First-principles data

Crystal & Symmetry & Theory & Energy above hull [meV/atom] & Cohesive energy [eV/atom] & States at Fermi level [per eV per atom] & Unenhanced Sommerfeld coefficient [mJ/(mol K²)] & Density [g/cm³] & Formation energy with spin-orbit coupling [eV/atom] \\
\hline
La2Cu2AsO2Te & P4mm & r2SCAN & 59 & 5.32 & 0.22 & 4.16 & 6.83 & -2.006 \\